DFT results

the copper cobalt vanadium oxide Cu3Co2V2O10 (P-3m1) was studied in r2SCAN, where its mass density equals 3.25 g/cm^3, its E_compound − E_competing phases equals 67 meV per atom and its cohesive energy of the solid equals 5.04 eV per atom. the rubidium bismuth telluride RbBiTe2 (R-3m) was studied in r2SCAN, where its mass density equals 5.82 g/cm^3, its E_compound − E_competing phases equals -54 meV per atom and its cohesive energy of the solid equals 2.62 eV per atom.